rhombohedral trifluoride-structured AlF3(10−10)–In(101) interface by r²SCAN+rVV10 (remark: this method failed a lab check: a work of adhesion's change between two substrates) → work of separation 0.15 J/m², work of adhesion (at most twice the metal's surface energy) 0.15 J/m², contact angle 135 degrees
Fm-3m HfC(100) on F-43m BAs(110) by r²SCAN+rVV10 (remark: this method failed a lab check: work of separation) → work of separation 1.69 J/m²
TaN(10−10) (tungsten carbide type)–Rh(111) interface by r²SCAN+rVV10 (remark: this method failed its lab check) → work of separation 2.89 J/m², work of adhesion (at most twice the metal's surface energy) 2.89 J/m², contact angle 85 degrees
cubic LaSe(100)/orthorhombic Mo2C(101) interface by r²SCAN+rVV10 → work of separation 2.02 J/m², shortest distance across 2.54 Å, contact potential -2.07 eV